Q: What does PET-OMat-S (machine-learned potential) give for Sr2PtZn (space group P21/m)?
A: The unit cell volume (8 atoms) is 233.4 Å³.

Q: What does r²SCAN+D3(BJ) give for ordered GaTe0.5Se0.5 (space group P63mc)?
A: The unit cell volume (8 atoms) is 219.6 Å³.

Q: What does r²SCAN give for Pd2AuBi (space group P4/mmm)?
A: The volume of the unit cell is 73.68 Å³, the number of formula units Z is 1 and the volume per atom is 18.42 Å³.

Q: What does r²SCAN give for Pb2Hg2SSe3 (space group Cm) (remark: doubtful: it relaxed to a cell whose proportions differ from the given one's by over 8%)?
A: The cell volume is 439.8 Å³ and the number of formula units Z is 2.

Task: estimate the rev-vdW-DF2 result for Ge2PtSe2Te2 (space group C2/m).
Answer: unit cell volume (Z = 2) 352.4 Å³

Q: What does rev-vdW-DF2 give for SnGe7Se4Te4 (space group Pm)?
A: The volume of the unit cell is 420.9 Å³ and the number of formula units Z is 1.

Task: estimate the optB86b-vdW result for Cd5Se4I2 (space group P-4m2).
Answer: cell volume V 353.1 Å³, number of atoms in the cell 11 and volume per atom 32.10 Å³

Task: estimate the r²SCAN result for Ba3Ag2P4 (space group C2/m).
Answer: volume of the unit cell 456.4 Å³ and number of formula units Z 2

Q: What does LDA give for SnGeS4 (space group I-4) (remark: doubtful: it relaxed to a cell whose proportions differ from the given one's by over 8%)?
A: The volume of the unit cell is 285.4 Å³, the number of formula units Z is 2 and the volume per atom is 23.78 Å³.

Q: What does r²SCAN give for NaInW2O8 (space group P2)?
A: The unit cell volume is 145.4 Å³, the number of atoms in the cell is 12 and the volume per atom is 12.12 Å³.

Task: estimate the GGA-PBEsol result for HfMoC (space group Fmmm).
Answer: cell volume 305.2 Å³ and number of atoms in the cell 24

Task: estimate the PET-OMat-S (machine-learned potential) result for SrNi2Si (space group Pmmn).
Answer: unit cell volume 148.6 Å³ and number of atoms in the cell 8

Task: estimate the revTPSS result for palladium monosulfide (space group P42/mmc).
Answer: volume of the conventional unit cell (4 atoms) 74.98 Å³

Q: What does GGA-PBEsol give for Ir3Te8 (space group R-3)?
A: The cell volume V (hexagonal axes, Z = 3) is 789.4 Å³.

Q: What does r²SCAN give for titanium orthosilicate (space group Cmmm)?
A: The cell volume (12 atoms) is 109.1 Å³.

Q: What does GGA-PBEsol give for ordered In0.25Ga0.75P (space group R3m)?
A: The volume of the unit cell (hexagonal axes) is 513.3 Å³ and the number of atoms in the cell is 24.

Task: estimate the revTPSS result for Nb2Ni3Ge (space group P63/mmc).
Answer: cell volume 157.0 Å³, number of atoms in the cell 12 and volume per atom 13.08 Å³

Q: What does r²SCAN+rVV10 give for BaMgSi (space group P4/nmm)?
A: The cell volume V is 167.8 Å³ and the number of formula units Z is 2.

Q: What does PET-OMat-S (machine-learned potential) give for Lu2PN (space group P4/mmm)?
A: The unit-cell volume is 70.45 Å³ and the number of atoms in the cell is 4.

Task: estimate the r²SCAN result for ThMgAs2 (space group R-3m).
Answer: volume of the conventional unit cell (hexagonal axes, Z = 3) 297.5 Å³ and volume per atom 24.79 Å³

Task: estimate the GGA-PBEsol result for Ba2HfGeO6 (space group P4/mmm).
Answer: unit-cell volume (10 atoms) 133.1 Å³ and volume per atom 13.31 Å³

Q: What does r²SCAN give for Ti2V2Co (space group I4/mmm)?
A: The volume of the unit cell (10 atoms) is 139.1 Å³.

Task: estimate the HSE result for YAgGe2S4 (space group P2/m).
Answer: unit cell volume (8 atoms) 165.5 Å³

Q: What does r²SCAN give for Eu4IrPt3 (space group Pmm2)?
A: The unit-cell volume (8 atoms) is 191.3 Å³.

Task: estimate the HSE result for Sc3Au3Zn2Sn (space group Amm2).
Answer: volume of the unit cell (18 atoms) 342.1 Å³ and volume per atom 19.00 Å³

Q: What does GGA-PBEsol give for Li2RuSnO6 (space group Pnn2)?
A: The unit cell volume (20 atoms) is 215.3 Å³.

Q: What does GGA-PBEsol give for antiperovskite Sc3InN?
A: The unit cell volume (Z = 1) is 86.14 Å³ and the volume per atom is 17.23 Å³.

Task: estimate the GGA-PBEsol result for Al4PBi2Sb (space group I-42m).
Answer: unit-cell volume 446.9 Å³ and number of formula units Z 2

Q: What does r²SCAN give for CaRhCoSnSi (space group Imm2)?
A: The unit cell volume is 181.8 Å³ and the number of formula units Z is 2.

Q: What does GGA-PBEsol give for Zr4GeC2S (space group P-6m2)?
A: The cell volume V (8 atoms) is 124.8 Å³ and the volume per atom is 15.60 Å³.

Q: What does r²SCAN give for InAl5Sb6 (space group C222)?
A: The volume of the conventional unit cell (Z = 2) is 729.6 Å³ and the volume per atom is 30.40 Å³.

Q: What does GGA-PBEsol give for In2PAs (space group P-4m2)?
A: The unit cell volume is 106.5 Å³ and the number of formula units Z is 1.